crystal & space group & theory & result \\
\hline
kesterite Cu2ZnSnSe4 & I-4 & r2SCAN+D3(BJ) & conventional cell volume (Z = 2) 363.2 Å³; volume per atom 22.70 Å³ \\
CdThBr6 & R-3, #148 & r2SCAN+D4 & conventional cell volume (hexagonal axes, Z = 3) 791.3 Å³ \\
Ga2NAs & R3m, #160 & DFT (PBEsol) & conventional cell volume (hexagonal axes, Z = 3) 204.2 Å³ \\
In2Al2P3As & P3m1, #156 & r2SCAN meta-GGA & conventional cell volume 189.0 Å³; number of formula units Z 1 \\
Sc2Ge2O5 & P-3m1, #164 & DFT-LDA & conventional cell volume 111.9 Å³; number of formula units Z 1 \\
IrZn7 & Fm-3m, #225 & mBEEF & conventional cell volume 444.8 Å³; number of formula units Z 4 \\
LaTaO4 & P-4m2, #115 & DFT (PBE) & conventional cell volume 76.80 Å³; number of formula units Z 1 \\
HfO2 & P4_2/nmc, #137 & PW91 & conventional cell volume 67.74 Å³; number of formula units Z 2 \\
BaGeSi3O9 & P-6c2 & MACE-MPA-0 (machine-learned potential) & conventional cell volume 374.0 Å³; number of atoms in the cell 28 \\
CrW & Pm-3m, #221 & PET-OMat-S (machine-learned potential) & conventional cell volume 27.76 Å³; number of formula units Z 1 \\
Y3Lu3Zn2N2 & R-3m & PET-OMat-S (machine-learned potential) & conventional cell volume (hexagonal axes, Z = 6) 1251 Å³ \\
Ca2Ni3O8 & C2/m, #12 & r2SCAN+U & conventional cell volume 287.0 Å³; number of formula units Z 2 \\
TiV2 & Fd-3m, #227 & DFT-LDA & conventional cell volume (24 atoms) 335.1 Å³ \\
FePtPdNi5 & P4/mmm, #123 & PET-OMat-S (machine-learned potential) & conventional cell volume 97.34 Å³; number of atoms in the cell 8; volume per atom 12.17 Å³ \\
PbMgS2 & P3m1 & DFT (PBEsol) & conventional cell volume (Z = 3) 257.8 Å³ \\
monoclinic Nb6C5 & - & DFT (PBEsol) & conventional cell volume (22 atoms) 263.0 Å³ \\
Sn3Si & P-4m2, #115 & r2SCAN+rVV10 & conventional cell volume 122.8 Å³; number of formula units Z 1 \\
CaMg3Au2 & Pmc2_1, #26 & r2SCAN meta-GGA & conventional cell volume 259.4 Å³; number of formula units Z 2 \\
ordered Ag2Se0.5Te0.5 & Pc, #7 & r2SCAN meta-GGA & conventional cell volume (12 atoms) 261.8 Å³ \\
MgCdTe2 & R3m, #160 & DFT (PBEsol) & conventional cell volume (hexagonal axes) 406.1 Å³; number of formula units Z 3 \\
Cs2BaTe2 & Ibam, #72 & r2SCAN meta-GGA & conventional cell volume 1167 Å³; number of atoms in the cell 20; volume per atom 58.35 Å³ \\
BeZn3Se4 & R3m & SevenNet-0+D3(BJ) (machine-learned potential) & conventional cell volume (hexagonal axes, 24 atoms) 510.4 Å³ \\
MgZrIrCo & F-43m, #216 & HSE06 hybrid DFT & conventional cell volume (16 atoms) 245.5 Å³ \\
Cd6As3Bi & R-3m, #166 & DFT-LDA & conventional cell volume (hexagonal axes, 30 atoms) 755.0 Å³ \\
Ba2SnNbO6 & P4/mmm, #123 & SevenNet-l3i5 (machine-learned potential) & conventional cell volume (Z = 1) 146.8 Å³ \\
CuGa2Te4 & P-42m & HSE06 hybrid DFT & conventional cell volume 207.0 Å³; number of formula units Z 1 \\
Co4Ni3Al7 & P3m1, #156 & DFT (PBE) & conventional cell volume 179.9 Å³; number of formula units Z 1 \\
La2TbAg & I4/mmm, #139 & DFT (PBEsol) & conventional cell volume 460.9 Å³; number of atoms in the cell 16 \\
VGe2 & I4/mmm, #139 & vdW-DF3-opt1 & conventional cell volume 86.54 Å³; number of formula units Z 2 \\
21R-SiC & - & Vashishta (force field) & conventional cell volume (hexagonal axes, 42 atoms) 433.3 Å³ \\
Sc3Co6Cd2In & C2/m, #12 & PET-OMat-S (machine-learned potential) & conventional cell volume (Z = 2) 358.8 Å³; volume per atom 14.95 Å³ \\
Ti2Au2InGa3 & Fmmm, #69 & HSE06 hybrid DFT & conventional cell volume (32 atoms) 537.0 Å³ \\